Computed values

[Boltzmann equation in PET-MAD, on a structure that the potential relaxed and DFT didn't] Ag3Ga3Te2O12 (space group No. 230), temperature: 300: mean lattice thermal conductivity at 300 K by the Boltzmann equation in a learned potential = 2.60 W/(m K), lattice thermal conductivity in its best direction at 300 K by the Boltzmann equation in a learned potential = 2.60 W/(m K), lattice thermal conductivity in its worst direction at 300 K by the Boltzmann equation in a learned potential = 2.60 W/(m K), ratio of the best direction's lattice thermal conductivity to the worst's at 300 K by the Boltzmann equation in a learned potential = 1.00, mean lattice thermal conductivity with one isotope of each element at 300 K by the Boltzmann equation in a learned potential = 2.61 W/(m K), mean width of the phonons, as a share of their frequency, at 300 K by the Boltzmann equation in a learned potential = 2.80 %
[r2SCAN+rVV10] MoZnInF6 (space group No. 149) (remark: doubtful: it includes the strain energy of another functional's geometry): formation energy = -2.37 eV per atom
[phonons alone in r2SCAN, at 300 K] KCa3Pd8 (space group No. 160): mean free path of electrons at 300 K in r2SCAN, with any correction for spin-orbit coupling = 10.9 nm, phonon-limited resistivity at 300 K in r2SCAN, with any correction for spin-orbit coupling = 22.09 μΩ cm
[r2SCAN+U+rVV10] MnWO4 (space group No. 15): distance to the next valence band of its spin = 0.12 eV
[r2SCAN+SOC] Sc2AsSe (space group No. 123), As_Se[0], 32-atom simulation cell: density of states within about 0.4 eV of the Fermi level = 0.358 states/eV per atom
[DFT (PBEsol)] PdPtNi2 (space group P4/mmm): elastic constant C12 = 186.6 GPa, elastic constant C13 = 193.3 GPa, elastic constant C33 = 283.1 GPa, elastic constant C44 = 131.0 GPa, largest spin moment on one atom = 0.748 μB, Poisson's ratio (Hill average) = 0.324
[HSE06 hybrid DFT] SnZrO3 (space group No. 38), under biaxial strain of +0.5% in the (010) plane: mean electron effective mass = 0.36 electron masses
[r2SCAN meta-GGA] Y6VO12 (space group No. 148): net magnetic moment = 0.05 μB per atom
[r2SCAN+rVV10] BaSrPBr (space group No. 160): nearest neighbours (Sr–P) = 3.03 Å, nearest neighbours (Ba–P) = 3.13 Å, nearest neighbours (Sr–Br) = 3.34 Å
[r2SCAN with spin–orbit coupling] β-Ag2Se (remark: The undoped crystal's own electrons and holes change the coefficient by 10 μV/K or more up to 10²⁰ per cm³ at 300 K, up to 10²⁰ at 600 K and up to 10²¹ at 900 K, and the second set's often at heavier doping and lower temperature too. Those values, of which some even have their sign reversed, hang on the overlap, and on giving electrons and holes the same relaxation time. r2SCAN can close a real gap. HSE06 gives these bands no gap): undoped carriers of each sign (300 K) = 1.5e+19 per cm³, undoped carriers of each sign (600 K) = 3.2e+19 per cm³, undoped carriers of each sign (900 K) = 5.6e+19 per cm³
[r2SCAN+rVV10 shifted to the HSE06 gap] Ba2Sb4SiS10 (space group No. 135): theoretical onset above band gap = 0.52 eV, onset of direct absorption at 10 per μm = 3.02 eV, direct absorption at 589 nm = 0.00 per μm, efficiency of an ideal solar cell 0.5 μm thick by direct absorption = 8.8 %
[r2SCAN+rVV10] AgPdBr4 (space group No. 15): energy above hull = 28 meV/atom, cohesive energy = 2.61 eV/atom, density = 5.73 g/cm³
[HSEsol] ZnAlON (space group Pca21): theoretical band gap = 3.69 eV
[DFT (PBEsol)] TiNbCo4Al2 (space group No. 115), Ta_Ti, 1-in-4 replacement: density of states within about 0.4 eV of the Fermi level = 0.853 states/eV per atom
[r2SCAN meta-GGA] Mg5Ga2/6H-SiC(0001): interface energy = 1.28 J/m²
[HSE06 hybrid DFT] bixbyite In2O3 (space group Ia-3), C on O's site next to Mg on In's site (remark: C_O–Mg_In(+5) may not be converged; C_O(+6) may not be converged): binding energy (positive if they attract) (C_O(+6) + Mg_In(-1) → C_O–Mg_In(+5)) = 3.41 eV
[DFT (PBEsol)] BaSnAs (space group No. 11) (remark: doubtful: it relaxed to a cell whose proportions differ from the given one's by over 8%): formation energy = -0.67 eV per atom
[r2SCAN meta-GGA] Sn (space group No. 141): width of hyperbolic range = 0.00 eV, mean interband ε2 from 800 to 2500 nm = 58
[r2SCAN+DMFT at 600 K with a fixed double counting] Ti2VPd (space group No. 225), double counting: fixed, bands: r2scan, kelvin: 600: magnetic ions' share of the states at the poorer edge of the gap by DMFT, taken as 0 if there is no gap or a wide band sets it = 0.00 %
[r2SCAN meta-GGA] ZrPd5Al (space group No. 123): interband ε2 (3 eV) = 20, interband ε2 (5 eV) = 7.9
[r2SCAN meta-GGA] MgAl4GeN6 (space group P21): density = 3.70 g/cm³, energy above competing phases = 18 meV/atom, cohesive energy = 5.37 eV/atom
[r2SCAN meta-GGA] GdDyCu2O2S2 (space group No. 99): net moment without the 4f moments of Dy = 0.00 μB per formula unit
[r2SCAN meta-GGA] La3IrIn (space group Cmmm): permittivity at 633 nm (ε1) = -0.58, permittivity at 633 nm (ε2) = 18
[r2SCAN with spin–orbit coupling] orthorhombic perovskite SrZrO3 (space group No. 62), hole carriers: Seebeck coefficient at 600 K (doping 1e+18 per cm³) = 863 μV/K, Seebeck coefficient at 600 K (doping 1e+19 per cm³) = 664 μV/K, Seebeck coefficient at 600 K (doping 1e+20 per cm³) = 466 μV/K, Seebeck coefficient at 600 K (doping 1e+21 per cm³) = 269 μV/K